First-principles data

| formula | space group | method | remark | result |
|---|---|---|---|---|
| Zn2NiF6 | C2/m | r2SCAN+U | - | antiferromagnetic-to-paramagnetic transition temperature 5.0 K; mean-field ordering temperature 19 K; Curie–Weiss temperature -20 K; magnon bandwidth W 5.0 meV; maximum magnon velocity 2.6 km s⁻¹ |
| Zr2FeRu | P4/mmm | r2SCAN meta-GGA | - | antiferromagnetic-to-paramagnetic transition temperature 462 K; mean-field ordering temperature 617 K; Curie–Weiss temperature 537 K; lowest magnon propagation speed 13 km s⁻¹ |
| GdO2 | C2/m | r2SCAN meta-GGA | - | antiferromagnetic-to-paramagnetic transition temperature 4.1 K; mean-field ordering temperature 8.4 K; Curie–Weiss temperature -16 K; magnon bandwidth W 0.70 meV; maximum magnon velocity 0.34 km s⁻¹; lowest magnon propagation speed 0.08 km s⁻¹ |
| CuMg2WO6 | P2_1/c | r2SCAN+U | - | antiferromagnetic-to-paramagnetic transition temperature 15 K; mean-field ordering temperature 32 K; Curie–Weiss temperature -24 K; magnon bandwidth W 19 meV; maximum magnon velocity 12 km s⁻¹; lowest magnon propagation speed 0.72 km s⁻¹ |
| V4O7F5 | P1 | r2SCAN+U | - | antiferromagnetic-to-paramagnetic transition temperature 2.9 K; mean-field ordering temperature 12 K; Curie–Weiss temperature -9.9 K; magnon bandwidth W 6.6 meV; maximum magnon velocity 4.6 km s⁻¹; lowest magnon propagation speed 0.59 km s⁻¹ |
| WFeAl | I4mm | r2SCAN meta-GGA | - | antiferromagnetic-to-paramagnetic transition temperature 396 K; mean-field ordering temperature 722 K; Curie–Weiss temperature -516 K; magnon bandwidth W 343 meV |
| NaReH2Cl8 | P-1 | r2SCAN+rVV10 | - | antiferromagnetic-to-paramagnetic transition temperature 44 K; mean-field ordering temperature 70 K; Curie–Weiss temperature 64 K; magnon bandwidth W 28 meV; maximum magnon velocity 2.7 km s⁻¹; lowest magnon propagation speed 0.85 km s⁻¹ |
| V2ZnAl | P4/mmm | r2SCAN meta-GGA | The state that began with all its spins parallel has lost its moments, and lies 146 meV per spin above this order in r2SCAN, which is far less than parallel spins do in the model. So its spins don't follow the model, and none of these values can be relied on | antiferromagnetic-to-paramagnetic transition temperature 1560 K; mean-field ordering temperature 2010 K; Curie–Weiss temperature -1910 K; magnon bandwidth W 689 meV; maximum magnon velocity 200 km s⁻¹ |